Calculated properties

the study of doping limits (r²SCAN+rVV10, against HSE06's band edges) run on Sm2(CN2)3 (R-3c) finished: p-type pinning level E_pin − E_VBM = 2.11 eV
the study of doping limits (r²SCAN, against HSE06's band edges) run on K₂CaCu₂Ge₂Se₆ (C2) finished: p-type pinning level E_pin − E_VBM = 0.68 eV, n-type doping limit below the CBM = 1.23 eV, minimum of the electron and hole doping limits = 0.68 eV
the study of doping limits (r²SCAN, against HSE06's band edges) run on Ag₂Te₃O₈ (P1̄) finished: p-type pinning level E_pin − E_VBM = 1.29 eV